Calculated properties

## tetragonal ZrMn2P2 (1 0 0) (I4/mmm), 3.8 Å film
PBEsol+DMFT results
Sommerfeld coefficient γ: 36.975 mJ/(mol K²)

## tetragonal Ti3MoFe2 (P4/mmm)
PBEsol+DMFT results
Sommerfeld coefficient γ: 11.022 mJ/(mol K²)

## monoclinic ZnNb2Se6 (C2/m)
PBEsol+DMFT results
Sommerfeld coefficient γ: 4.338 mJ/(mol K²)

## monoclinic Li6Ni2Ag (C2/m)
PBEsol+DMFT results
Sommerfeld coefficient γ: 9.594 mJ/(mol K²)

## trigonal Ta4VCN4 (P3m1)
PBEsol+DMFT results
Sommerfeld coefficient γ: 8.37 mJ/(mol K²)

## orthorhombic Zr2NbCo2 (Immm)
PBEsol+DMFT results
Sommerfeld coefficient γ: 10.785 mJ/(mol K²)

## tetragonal Cr2C (I4/mcm)
PBEsol+DMFT results
Sommerfeld coefficient γ: 7.689 mJ/(mol K²)

## orthorhombic Mn2InP2 (Cmmm), on the lattice of Mn2InB2
PBEsol+DMFT results
Sommerfeld coefficient γ: 8.515 mJ/(mol K²)

## monoclinic Pd5Sn (C2/m), on the lattice of Au5Sn
PBEsol+DMFT results
Sommerfeld coefficient γ: 7.092 mJ/(mol K²)

## tetragonal Co2Ni9As (P4/mmm), -2.4% biaxial strain in the (001) plane, other dimensions held
PBEsol+DMFT results
Sommerfeld coefficient γ: 198.6 mJ/(mol K²)

## cubic TiAl3N4 (Pm-3m), on the lattice of Al3InN4
PBEsol+DMFT results
Sommerfeld coefficient γ: 5.784 mJ/(mol K²)

## RuPtAg2Al4 (P4mm)
PBEsol+DMFT results
Sommerfeld coefficient γ: 3.712 mJ/(mol K²)

## tetragonal MgHfNi2 (P4/mmm)
PBEsol+DMFT results
Sommerfeld coefficient γ: 7.764 mJ/(mol K²)

## orthorhombic TiCuZnAl (Pmmm)
PBEsol+DMFT results
Sommerfeld coefficient γ: 7.408 mJ/(mol K²)

## CoAlGe (Imma)
PBEsol+DMFT results
Sommerfeld coefficient γ: 5.883 mJ/(mol K²)

## L12 Pd3Sn (Pm-3m)
PBEsol+DMFT results
Sommerfeld coefficient γ: 1.524 mJ/(mol K²)

## tetragonal ordered NiGa0.25Al0.75 (P4/mmm)
PBEsol+DMFT results
Sommerfeld coefficient γ: 2.000 mJ/(mol K²)

## Ru5Ir4 (I4/mmm), (100) surface, 4.0 Å film
PBEsol+DMFT results
Sommerfeld coefficient γ: 33.498 mJ/(mol K²)

## orthorhombic LaLuCo2Si2 (Imma), +1.2% uniaxial strain along [100]
PBEsol+DMFT results
Sommerfeld coefficient γ: 7.836 mJ/(mol K²)

## tetragonal CaTi2Pt2 (I4/mmm), on the lattice of CaZr2Pt2
PBEsol+DMFT results
Sommerfeld coefficient γ: 9.450 mJ/(mol K²)

## hexagonal Ni2InSb (P-6m2)
PBEsol+DMFT results
Sommerfeld coefficient γ: 6.468 mJ/(mol K²)

## tetragonal TiVAs (1 0 0) (P4/nmm), 8.9 Å film
PBEsol+DMFT results
Sommerfeld coefficient γ: 7.956 mJ/(mol K²)

## rhombohedral Ti2Pt3Zn2 (0001) (R-3m), 6.6 Å film
PBEsol+DMFT results
Sommerfeld coefficient γ: 14.819 mJ/(mol K²)

## tetragonal Ni4BC (P4/mmm)
PBEsol+DMFT results
Sommerfeld coefficient γ: 4.182 mJ/(mol K²)

## ScNiP (Pnma), (010) surface, 5.6 Å film
PBEsol+DMFT results
Sommerfeld coefficient γ: 4.827 mJ/(mol K²)

## ScIrCoIn (F-43m)
PBEsol+DMFT results
Sommerfeld coefficient γ: 4.464 mJ/(mol K²)

## hexagonal ZrNi7 (P-6m2)
PBEsol+DMFT results
Sommerfeld coefficient γ: 61.688 mJ/(mol K²)

## Co2CrS4 (P-42m)
PBEsol+DMFT results
Sommerfeld coefficient γ: 45.458 mJ/(mol K²)

## BaPd2Sb2, slab cut parallel to the (100) plane, about 7 Å thick
PBEsol+DMFT results
Sommerfeld coefficient γ: 7.150 mJ/(mol K²)

## ZrMnGaC (P-6m2)
PBEsol+DMFT results
Sommerfeld coefficient γ: 17.908 mJ/(mol K²)

## cubic PbNbO3 (Pm-3m), on the lattice of PbTiO3
PBEsol+DMFT results
Sommerfeld coefficient γ: 5.310 mJ/(mol K²)

## tetragonal RuIn2 (P4/mmm)
PBEsol+DMFT results
Sommerfeld coefficient γ: 3.441 mJ/(mol K²)